Calculated properties

compound, space group, case, functional, remark, result
tetragonal CaScS₂F, #129, -, r²SCAN, -, 3d orbital population per Sc atom (occupied states) 1.5; centre of gravity of the occupied Sc 3d states with respect to the top of the valence band -2.41 eV; 3p orbital population per S atom (occupied states) 5.0; centre of gravity of the occupied S 3p states with respect to the top of the valence band -1.99 eV; 2p orbital population per F atom (occupied states) 5.8; centre of gravity of the occupied F 2p states with respect to the top of the valence band -4.27 eV
tetragonal Ag₅Fe₄Ga₃Se₁₂, #82, -, r²SCAN, -, formation energy -0.41 eV/atom
ZrTiSi2, Pmn21, -, r²SCAN, -, stiffness matrix element C11 271 GPa; stiffness matrix element C12 113 GPa; stiffness matrix element C13 78.3 GPa; stiffness matrix element C22 237 GPa; stiffness matrix element C23 80.4 GPa; stiffness matrix element C33 311 GPa
orthorhombic Ga₈P₆AsSb, #38, "neutral gallium monovacancy (next to 3 P and 1 Sb), 32-atom cell, chemical potentials of the pure elements", HSE, doubtful: it includes the strain energy of another functional's geometry, E_f 3.64 eV
Pt5Al, P4/mmm, -, EAM (force field), -, lowest zone-centre optic mode frequency (negative when imaginary) 45.80 1/cm
orthorhombic Ca₂MnAs₂, #72, -, r²SCAN, -, average spin moment per Mn atom including induced moments 4.67 μB
monoclinic Ag₃Zn₂, #12, -, GGA-PBEsol, -, density of electronic states g(E) within roughly 0.4 eV on either side of the Fermi level 0.253 states/eV per atom; max. Γ phonon freq. (computed cell) 191.4 1/cm
BaFeRuO6, P312, -, GGA-PBEsol, doubtful, atomic volume 13.8 Å^3/atom
IrRhNi2Al4, P4/mmm, "(110) surface, 4.1 Å film", PET-OMat-S (machine-learned potential), -, surface energy per unit area 1.71 J m-2
Hf3Mn7Fe2, R-3m, -, r²SCAN, -, Fermi-level density of states g(E_F) in the presence of SOC 0.70 per eV per atom; atomisation energy per atom including spin-orbit effects 4.19 eV/atom
orthorhombic titanium trisulfide (TiS₃), #63, conduction electrons, r2SCAN+SOC, "The undoped crystal's own electrons and holes change the coefficient by 10 μV/K or more up to 10¹⁹ per cm³ at 600 K and up to 10²⁰ at 900 K, and the second set's often at heavier doping and lower temperature too. Those values, of which some even have their sign reversed, hang on the gap, and on giving electrons and holes the same relaxation time. r2SCAN usually makes a gap too narrow. HSE06 gives these bands a gap of 1.00 eV", "Seebeck coefficient (1e+19 cm⁻³ doping, 900 K) -126 μV K⁻¹; Seebeck coefficient (1e+20 cm⁻³ doping, 900 K) -264 μV K⁻¹; Seebeck coefficient (1e+21 cm⁻³ doping, 900 K) -118 μV K⁻¹"
Cs3InV2Cl9, C2/m, -, r2SCAN+U+rVV10 shifted to the HSE06 gap, -, static refractive index n(0) 2.41; electronic contribution to the dielectric constant 5.80; refractive index at 589 nm 1.89; long-wavelength birefringence 1.205; birefringence Δn at 589 nm 0.432; absorption threshold for vertical transitions at α = 1 μm⁻¹ 0.94 eV